Computed values

DFT-r2SCAN predicts that orthorhombic MnSn2 (manganese distannide) (Fddd, No. 70) has an EFG tensor eigenvalue Vzz for Mn of -4.68 ×10²¹ V/m², a Mn quadrupolar asymmetry parameter ηQ of 0.01, an abs(CQ) for Mn of 37.4 MHz and a highest Mn NQR frequency of 11.2 MHz.
DFT-r2SCAN gives SrZrNi2As2 (P63/mmc) a bare conduction-electron plasma energy Ep of 3.13 eV, a minimum unscreened plasma energy over polarizations of 0.91 eV, a first (lowest) plasmon energy of 15.58 eV, an αs (opaque sample) of 54 %, a visible transmittance T_vis at a film thickness of 10 nm of 35 % and a hyperbolic spectral bandwidth Δ(ħω) of 0.21 eV.
r2SCAN with HSE06 band edges gives interstitial Li in pyrite-type SnO2 (Pa-3) a charge-state transition level (+/0) referenced to the VBM of 2.56 eV and a charge-state transition level (+/0) under the CBM of 0.01 eV.
DFT-r2SCAN predicts that rhombohedral Mg4ZrTa3N8 (R-3m, No. 166) has a zirconium 4d density of states at the Fermi energy per eV per zirconium atom of 0.38, a tantalum 5d density of states at the Fermi energy per eV per tantalum atom of 0.68 and a nitrogen 2p density of states at the Fermi energy per eV per nitrogen atom of 0.12.
r2SCAN+rVV10 predicts that hexagonal Nd3CuSnSe7 (P63, No. 173) has an enthalpy of formation of -1.55 eV per atom.
DFT-HSE06 gives orthorhombic Y4AlSbS9 (Aea2, No. 41) a calculated energy gap of 3.19 eV.
r2SCAN + SOC gives TiNiGe (Pnma) (remark: The undoped crystal's own electrons and holes change the coefficient by 10 μV/K or more up to 10²¹ per cm³ at 300 K, up to 10²¹ at 600 K and up to 10²¹ at 900 K, and the second set's often at heavier doping and lower temperature too. Those values, of which some even have their sign reversed, hang on the overlap, and on giving electrons and holes the same relaxation time. HSE06 gives these bands no gap) a Seebeck coefficient along a at zero doping and T = 300 K of 21 μV/K, a Seebeck coefficient along a at zero doping and T = 600 K of -3 μV/K, a Seebeck coefficient along a at zero doping and T = 900 K of -30 μV/K, a thermoelectric power of the undoped crystal parallel to the b axis at 300 K of -28 μV/K, a thermoelectric power of the undoped crystal parallel to the b axis at 600 K of -21 μV/K and a thermoelectric power of the undoped crystal parallel to the b axis at 900 K of -8 μV/K.
DFT-r2SCAN gives tetragonal Ni12Sn3Ge (P4/mmm, No. 123) a resistivity × MFP, worst axis of 62.0 ×10⁻¹⁶ Ω m² and a transport spin polarisation of 17 %.
DFT-r2SCAN predicts that tetragonal Ca3BN3 (P4/mmm, No. 123) has an electronic part of the relative permittivity at the r²SCAN level of 4.89.
DFT-HSE06 predicts that monoclinic Ba2SrTcO6 (P21/c, No. 14) has a calculated energy gap of 1.23 eV.
DFT-r2SCAN predicts that monoclinic Sr2Mg2Au (C2/c, No. 15) has a DOS at EF with SOC of 0.64 per eV per atom.
r2SCAN+rVV10 predicts that the trigonal Pd7Bi8 (21-30) surface (P-3m1, No. 164) has a surface energy of 0.94 J m-2.
Experiment gives KAlSiO4 (P63) a density of 2.6 g/cm³ (kalsilite). DFT-r2SCAN gives low kalsilite (KAlSiO4) an energy above the ground-state hull of 0.0 meV per atom, an E_coh per atom of 5.95 eV per atom and a theoretical density of 2.61 g/cc.
DFT-r2SCAN predicts that tetragonal TiIrPdGa (I-4m2, No. 119) has an EFG tensor eigenvalue Vzz for Ga of 1.63 ×10²¹ V/m², a Ga quadrupolar asymmetry parameter ηQ of 0.00, an abs(CQ) for Ga of 6.74 MHz and a highest Ga NQR frequency of 3.37 MHz.
r2SCAN+rVV10 with HSE06 band edges gives HfSe2 (0001) (P-3m1)/AlNbO4 (20-1) (C2/m) a barrier height for holes going from the film to the substrate of 1.06 eV and a barrier height for electrons going from the substrate to the film of -3.05 eV.
HSE06 + SOC gives positive charge carriers (holes) in cubic Zn3BeTe4 (P-43m, No. 215) a Seebeck coefficient S at T = 900 K and doping concentration 1e+18 cm⁻³ of 610 μV/K, a Seebeck coefficient S at T = 900 K and doping concentration 1e+19 cm⁻³ of 412 μV/K, a Seebeck coefficient S at T = 900 K and doping concentration 1e+20 cm⁻³ of 223 μV/K and a Seebeck coefficient S at T = 900 K and doping concentration 1e+21 cm⁻³ of 85 μV/K.